Calculated properties

[DFT-PBEsol] HfVNi2Ge4 (P4mm): DOS near E_F (about ±0.2 eV) = 0.750 states/eV per atom, electron spin polarization in an energy window around E_F = -7.99 %, largest atomic spin magnetic moment = 0.306 Bohr magnetons
[DFT-r2SCAN] Si2BAs (I-42d): m_h* (ab plane) = 0.31 m₀, hole mass parallel to the c-axis = 0.37 m₀
[rev-vdW-DF2] Pb4CGe3 (P-4m2), ε_biax = +3% in the (001) plane, all other strains zero: min. optical phonon freq. at Γ (imag. as negative) = 25.48 cm⁻¹
[DFT-r2SCAN] AgSb2F11 (I4/mcm): heat of formation = -2.28 eV per atom
[DFT-HSE06] Lu3Mg2VS8 (R-3m): calculated energy band gap = 2.14 eV
[DFT-r2SCAN] Y2Rh3Al9 (C2/c): Y 4d orbital occupancy per atom = 2.4, yttrium 4d band centre (filled states only, Fermi level at zero) = -2.23 eV, Rh 4d orbital occupancy per atom = 8.5, rhodium 4d band centre (filled states only, Fermi level at zero) = -2.98 eV, Al 3p orbital occupancy per atom = 2.1, aluminum 3p band centre (filled states only, Fermi level at zero) = -3.35 eV
[DFT-r2SCAN] Sc2MgIn9 (P4/mmm): average volume per atom = 23.1 Å^3/atom
[DFT-r2SCAN] La2CuZn7 (P-4m2): DOS at E_F = 0.59 per eV per atom
[GW (G0W0 from r2SCAN)] Bi3InSn2Se8 (C2/m): calculated smallest direct gap = 0.85 eV, quasiparticle residue at the top of the valence band = 0.76, quasiparticle renormalization factor Z at the CBM = 0.78
[r2SCAN+rVV10] C20H12Cl4N2 (P21/c): N-site V_zz = -9.76 ×10²¹ V/m², EFG asymmetry (N) = 0.29, N quadrupolar coupling magnitude = 4.82 MHz, frequency of the uppermost N NQR line = 3.96 MHz
[DFT-r2SCAN] Mg30CdZnO32 (P4/mmm), at 600 K: frequency at 50% cumulative lattice thermal conductivity for 100 nm grains = 131 cm⁻¹, frequency at 90% cumulative lattice thermal conductivity for 100 nm grains = 371 cm⁻¹
[DFT-r2SCAN] hafnium zirconate (I4_1/a): closest Hf–O contact distance = 2.06 Å, closest Zr–O contact distance = 2.07 Å
[rVV10] germanium(IV) selenide (P6_3mc), (0001) in-plane biaxial strain of -3% (remark: without LO-TO splitting): maximum zone-center phonon frequency (no LO-TO splitting) = 247 cm⁻¹
[DFT-HSE06] Hf3Zr3N8 (Pmmn): heat of formation = -1.68 eV per atom
[DFT-r2SCAN] Co8FeS8 (Fm-3m): average spin moment per Co atom including induced moments = 0.13 Bohr magnetons, average spin moment per Fe atom including induced moments = 0.09 Bohr magnetons
[r2SCAN + spin-orbit coupling] NiHf2S4 (Cm) (remark: The undoped crystal's own electrons and holes change the coefficient by 10 μV/K or more up to 10¹⁸ per cm³ at 300 K, up to 10¹⁹ at 600 K and up to 10²⁰ at 900 K, and the second set's often at heavier doping and lower temperature too. Those values, of which some even have their sign reversed, hang on the gap, and on giving electrons and holes the same relaxation time. r2SCAN usually makes a gap too narrow. HSE06 gives these bands a gap of 0.88 eV): smallest eigenvalue of the σ/τ tensor at zero doping and 300 K = 0.0075 ×10¹⁸ per Ω m s, smallest eigenvalue of the σ/τ tensor at zero doping and 600 K = 0.30 ×10¹⁸ per Ω m s, smallest eigenvalue of the σ/τ tensor at zero doping and 900 K = 1.3 ×10¹⁸ per Ω m s
[DFT-r2SCAN] HfMnAu4 (P4/mmm): calculated band gap in the presence of spin-orbit coupling = 0.00 eV
[DFT-r2SCAN] karrooite (MgTi2O5) (Cmcm): highest polar longitudinal optical phonon frequency = 904 cm⁻¹
[DFT-r2SCAN] AgAu6Al2 (C2/m): closest Au–Al contact distance = 2.52 Å, closest Ag–Au contact distance = 2.84 Å
[DFT-r2SCAN] LiTbCu2P2 (P-3m1): spectral reflectance R(λ) at 450 nm = 41 %, spectral reflectance R(λ) at 550 nm = 41 %, spectral reflectance R(λ) at 633 nm = 44 %, spectral reflectance R(λ) at 650 nm = 44 %
[r2SCAN+rVV10] BiFeO (P2/c): mass density = 8.45 g/cm^3, formation energy with respect to competing phases = 233 meV/atom, cohesive energy (E_coh) = 4.19 eV per atom, density of states at the Fermi level = 0.60 per eV per atom
[DFT-HSE06] Zn4Te3Se (P-43m), Te self-interstitial: (2+/1+) double donor level above the valence band = 0.07 eV, (2+/1+) double donor level below the conduction band = 2.01 eV
[r2SCAN+rVV10] single-layer MoTe2 on a Pt3Sn(111) electrode: unrelaxed work of separation W_sep = 1.122 J/m^2, interlayer distance = 2.726 Å, contact work function = 5.263 eV, change in vacuum level upon adsorption of the 2D material = -0.945 eV
[WC] (100)-oriented BaMnFeAs2 surface (I-4m2), slab thickness = 7.9 Å: DOS near E_F (about ±0.2 eV) = 0.967 states/eV per atom, largest atomic spin magnetic moment = 3.724 Bohr magnetons
[r2SCAN + spin-orbit coupling] In2(C2O4)(SeO3)2·4H2O (P-1): SOC-induced valence-band spin splitting = 0.00 meV, spin-splitting parameter α of the valence band = 0.00 eV Å, conduction band spin-splitting energy = 0.00 meV, conduction-band spin-splitting constant α = 0.00 eV Å
[DFT-r2SCAN] Hg3Zn4Te7 (R3m), ε_biax = -4.5% in the (0001) plane, all other strains zero: mean nearest-neighbour (NN) spacing = 2.627 Å, minimum first-shell distance around Te = 2.576 Å, longest Te–X distance (X = first-shell neighbor) = 2.747 Å
[r2SCAN+rVV10 shifted to the HSE06 gap] C6H6AgN3O4 (P2_1/c): long-wavelength refractive index = 1.70, electronic dielectric constant = 2.89, optical constant n at 589 nm = 1.72, optical birefringence (λ → ∞) = 0.165, optical birefringence at 589 nm = 0.176, V-number = 44
[r2SCAN+U+rVV10] C10H24CoN2O16S2 (P-1): magnetization = 0.073 T
[DFT-HSE06] FeWCl5 (C2/c): calculated smallest direct gap = 2.97 eV
[HSE06 + spin-orbit coupling] triclinic Na4P4O12·4H2O, p-type carriers (remark: The holes are so heavy that they may hop rather than move in bands, which the calculation assumes): Seebeck coefficient α for a doping density of 1e+18/cm³ at 900 K = 814 μV/K, Seebeck coefficient α for a doping density of 1e+19/cm³ at 900 K = 616 μV/K, Seebeck coefficient α for a doping density of 1e+20/cm³ at 900 K = 417 μV/K, Seebeck coefficient α for a doping density of 1e+21/cm³ at 900 K = 218 μV/K
[DFT-r2SCAN] Hf2PdZn6 (P-3m1): average Bader volume of Hf = 16.0 Å³, average Bader volume of Pd = 18.9 Å³, average Bader volume of Zn = 15.1 Å³
[DFT-r2SCAN] Pt4Al (I4/m): mass density = 17.87 g/cm^3, formation energy with respect to competing phases = 113 meV/atom, cohesive energy (E_coh) = 5.74 eV per atom, density of states at the Fermi level = 0.99 per eV per atom